{"compound": "NiAs-type AuSn", "method": "PBEsol", "unit cell volume (Z = 2) [Å³]": 90.15}
{"compound": "scandium niobium nitride ScNbN2", "space_group": "R3m", "method": "PET-MAD-S 1.6 (machine-learned potential)", "unit cell volume (hexagonal axes) [Å³]": 131.8, "number of formula units Z": 3}